Calculated properties

According to r2SCAN meta-GGA, La3YCu2 in Pmc21 has a G-modulus of 17.6 GPa, an E-modulus of 46.6 GPa, a Poisson's ratio σ of 0.32, a crystallographic density D_x of 6.39 g/cm³, a bulk modulus of elasticity of 43.0 GPa and a universal elastic anisotropy (A_U) of 0.50.
At the r2SCAN meta-GGA level, AgSe in Pa-3 shows a G-modulus of 5 GPa and an E-modulus of 14 GPa.
At the DFT (PBEsol) level, Cu15Ge4 in I-43d shows a G-modulus of 49 GPa and an E-modulus of 133 GPa.
According to r2SCAN+rVV10, Mg2Be6Te7Se in P-4m2 has a G-modulus of 32 GPa and an E-modulus of 80 GPa.
At the r2SCAN meta-GGA level, Y4NiGe8 in Pmm2 shows a G-modulus of 53 GPa and an E-modulus of 130 GPa.
According to r2SCAN meta-GGA, La3Ni2 in C2/m has a G-modulus of 12.5 GPa, an E-modulus of 34.1 GPa, a Poisson's ratio σ of 0.36, a crystallographic density D_x of 6.81 g/cm³, a bulk modulus of elasticity of 39.9 GPa and a universal elastic anisotropy (A_U) of 1.4.
When K2C2 (I41/acd) is measured, the density is 1.62 g/cm³ (X-ray). At the r2SCAN meta-GGA level, K2C2 in I41/acd shows a G-modulus of 8.6 GPa, an E-modulus of 22.6 GPa, a Poisson's ratio σ of 0.32, a crystallographic density D_x of 1.61 g/cm³, a bulk modulus of elasticity of 20.6 GPa and a universal elastic anisotropy (A_U) of 0.22.
At the r2SCAN meta-GGA level, Pt5Zn4Ga in P4/mmm shows a G-modulus of 68.6 GPa, an E-modulus of 184 GPa, a Poisson's ratio σ of 0.34, a crystallographic density D_x of 15.2 g/cm³, a bulk modulus of elasticity of 196 GPa and a universal elastic anisotropy (A_U) of 0.45.
According to r2SCAN+rVV10, C54 TiGe2 in Fddd has a G-modulus of 95 GPa and an E-modulus of 228 GPa.
According to r2SCAN+rVV10, BaCdSiS4 in Ama2 has a G-modulus of 19 GPa and an E-modulus of 48 GPa.
According to r2SCAN+U, TiSb3(PO4)6 in R3 has a G-modulus of 42.2 GPa, an E-modulus of 101 GPa, a Poisson's ratio σ of 0.19, a crystallographic density D_x of 3.56 g/cm³, a bulk modulus of elasticity of 54.8 GPa and a universal elastic anisotropy (A_U) of 0.63.
At the r2SCAN+U level, KCu3Ni3Sc(P2O7)4 in P1 shows a G-modulus of 57 GPa and an E-modulus of 147 GPa.
According to r2SCAN meta-GGA, CaHfO3 in R-3 has a G-modulus of 65.4 GPa, an E-modulus of 170 GPa, a Poisson's ratio σ of 0.30, a crystallographic density D_x of 6.56 g/cm³, a bulk modulus of elasticity of 137 GPa and a universal elastic anisotropy (A_U) of 0.42.
When VOF2 (phase not stated) is measured, the density is 3.396 g/cm³ (293 K, pycnometry). At the r2SCAN+U level, VOF2 in P1 shows a G-modulus of 46.2 GPa, an E-modulus of 92.1 GPa, a Poisson's ratio σ of 0.00, a crystallographic density D_x of 3.50 g/cm³, a bulk modulus of elasticity of 24.2 GPa and a universal elastic anisotropy (A_U) of 2.5.
At the r2SCAN meta-GGA level, CuCr4VSe8 in F-43m shows a G-modulus of 32.5 GPa, an E-modulus of 85.7 GPa, a Poisson's ratio σ of 0.32, a crystallographic density D_x of 5.46 g/cm³, a bulk modulus of elasticity of 79.4 GPa and a universal elastic anisotropy (A_U) of 0.15.
According to r2SCAN meta-GGA, LaAgO in P4/nmm has a G-modulus of 22.2 GPa, an E-modulus of 59.7 GPa, a Poisson's ratio σ of 0.34, a crystallographic density D_x of 6.80 g/cm³, a bulk modulus of elasticity of 62.4 GPa and a universal elastic anisotropy (A_U) of 1.9.
According to r2SCAN meta-GGA, TiCu4Ag in F-43m has a G-modulus of 68.5 GPa, an E-modulus of 179 GPa, a Poisson's ratio σ of 0.31, a crystallographic density D_x of 8.62 g/cm³, a bulk modulus of elasticity of 153 GPa and a universal elastic anisotropy (A_U) of 0.08.
At the r2SCAN meta-GGA level, ScHf in Pmma shows a G-modulus of 48 GPa and an E-modulus of 120 GPa.
According to r2SCAN meta-GGA, Sr3AgPtO6 in R-3c has a G-modulus of 53.6 GPa, an E-modulus of 138 GPa, a Poisson's ratio σ of 0.29, a crystallographic density D_x of 7.01 g/cm³, a bulk modulus of elasticity of 111 GPa and a universal elastic anisotropy (A_U) of 0.08.
According to r2SCAN meta-GGA, Rh3Si in I4/mcm has a G-modulus of 88.8 GPa, an E-modulus of 238 GPa, a Poisson's ratio σ of 0.34, a crystallographic density D_x of 10.5 g/cm³ and a bulk modulus of elasticity of 250 GPa.
According to r2SCAN+rVV10, BaScBi in I4/mmm has a G-modulus of 19.9 GPa, an E-modulus of 50.9 GPa, a Poisson's ratio σ of 0.28, a crystallographic density D_x of 6.34 g/cm³, a bulk modulus of elasticity of 38.0 GPa and a universal elastic anisotropy (A_U) of 1.1.
According to r2SCAN meta-GGA, TaPd2Pt5 in I4/mmm has a G-modulus of 76.8 GPa, an E-modulus of 208 GPa, a Poisson's ratio σ of 0.36, a crystallographic density D_x of 18.5 g/cm³, a bulk modulus of elasticity of 241 GPa and a universal elastic anisotropy (A_U) of 0.86.
At the r2SCAN meta-GGA level, SrCu9Sn4 in I4/mcm shows a G-modulus of 53.9 GPa, an E-modulus of 138 GPa, a Poisson's ratio σ of 0.28, a crystallographic density D_x of 8.18 g/cm³, a bulk modulus of elasticity of 103 GPa and a universal elastic anisotropy (A_U) of 0.20.
At the r2SCAN meta-GGA level, Ca3CdO4 in Pm-3m shows a G-modulus of 76 GPa and an E-modulus of 189 GPa.